DFT results

| crystal | symmetry | case | functional | result |
|---|---|---|---|---|
| MgZnTeSe | R3m, rhombohedral | Mg_Zn, at the chemical potential limit most favorable to the defect | r2SCAN+rVV10 with HSE06 band edges | formation energy in the 0 charge state with the Fermi level at the valence band maximum 0.06 eV |
| SrCuAs | P63/mmc | La on Sr's site, in the growth that favours it most | r2SCAN with HSE06 band edges | formation energy in the +1 charge state with the Fermi level at the valence band maximum 0.53 eV |